Computed values

Ag3PO4 (silver phosphate) (#121) by PBEsol -> lowest zone-center optical phonon frequency (negative if imaginary) -51.65 1/cm
Zr2Al (I4/mcm) by HSE06 -> lowest zone-center optical phonon frequency (negative if imaginary) 107.6 1/cm